First-principles data

| crystal | space group | system | method | remark | result |
|---|---|---|---|---|---|
| LaScZnAl | F-43m | - | DFT (r2SCAN) | - | mean Bader charge (La) 1.04 e; mean Bader charge (Sc) 1.38 e; mean Bader charge (Zn) -0.99 e; mean Bader charge (Al) -1.43 e |
| Sr2GaIrO6 | #12 | - | hybrid DFT (HSE06) | - | calculated least direct gap 1.25 eV |
| Cs2CrBr6 | #225 | under uniaxial strain of +3% in the [110] direction | optB88-vdW | - | magnetic moment 0.26 μB/atom |
| Ba2Zn4SnSi3 | #115 | - | DFT (r2SCAN) | - | electrons per atom (filled shells, Sn 5p) 3.4; band centre from the Fermi level (filled shells, Sn 5p) -3.11 eV; electrons per atom (filled shells, Si 3p) 3.9; band centre from the Fermi level (filled shells, Si 3p) -2.59 eV |
| YSc2Te4 | #12 | - | r2SCAN+rVV10 | - | states at the Fermi level 0.51 per eV per atom |
| K2VCl3F | #71 | Br replacing Cl (Br_Cl) (next to 1 V), sublattice concentration 1/15 | DFT (r2SCAN) | not the ground state | substitution energy 0.41 eV |
| bct indium(101) deposited on tetragonal ditantalum boride (101), fit 2 | - | - | r2SCAN+rVV10 | - | work of separation 2.85 J/m²; shortest distance across 2.46 Å; contact potential 0.318 eV |
| AgNiO(AsO4) | #2 | - | r2SCAN+U | - | field gradient Vzz (As) 4.02 ×10²¹ V/m²; field gradient's asymmetry (As) 0.70; quadrupole coupling size (As) 30.3 MHz; highest NQR line (As) 16.3 MHz |
| Ag0.75Cu2.25PSe4 | #31 | random alloy | hybrid DFT (HSE06) | - | calculated band gap with spin-orbit coupling 1.08 eV |
| spinel cadmium ferrite | #227 | - | r2SCAN+U | - | magnetic moment 0.00 μB/atom |
| Tl3PaSb3S8 | R-3m | - | r2SCAN+rVV10 | - | states at the Fermi level per eV per atom of its element (S 3p) 0.003 |
| tetragonal titanium trialuminide (001) deposited on α-BaCu2Se2(100) | - | - | r2SCAN+rVV10 | this method failed a lab check: work of separation | work of separation 2.48 J/m² |
| Y2Pd2In | P4/mbm | - | DFT (r2SCAN) | - | field gradient Vzz (In) 9.23 ×10²¹ V/m²; field gradient's asymmetry (In) 0.00; quadrupole coupling size (In) 172 MHz; highest NQR line (In) 28.7 MHz |
| Rh7Pt | Fm-3m | - | DFT (r2SCAN) | - | states at Fermi level with spin-orbit coupling 1.28 per eV per atom; cohesive energy with spin-orbit coupling 5.25 eV/atom |
| Cu5In | #12 | - | PET-MAD-S 1.6 (machine-learned potential) | - | lowest optical phonon at the zone centre (negative if imaginary) 91.05 cm⁻¹ |
| MgNi6Sn6 | #191 | - | DFT (r2SCAN) | - | plasma frequency 3.69 eV; rms Fermi velocity 3.90 ×10⁵ m/s; resistivity times mean free path 16.0 ×10⁻¹⁶ Ω m²; lowest plasma frequency 3.04 eV; highest plasma frequency 4.72 eV; resistivity times mean free path along best axis 11.1 ×10⁻¹⁶ Ω m² |